DFT results

- Zr4PtAl in I422, tetragonal: r²SCAN quadrupole coupling size (Al) 5.87 MHz, highest NQR line (Al) 1.76 MHz
- AlN(0001) with a NiSi2 overlayer: r²SCAN with HSE06 band edges (remark: this method failed its lab check) electron barrier 2.05 eV, hole barrier 3.55 eV